Computed values

* SnSc5Si2 (space group I4/mcm): r2SCAN net spin moment (with spin-orbit coupling) 0.99 μB per formula unit
* AgPtBa5 (space group P2_1/m): r2SCAN net spin moment (with spin-orbit coupling) 0.53 μB per formula unit